compound & space group & case & theory & band gap of the bands used, in HSE06 [eV] \\
\hline
Bi2TeS2 & R-3m, rhombohedral & temperature: 600, bands: hse06, carriers: electrons, doping: 19 & r2SCAN's bands fitted to HSE06's (without spin-orbit coupling) & 1.67 \\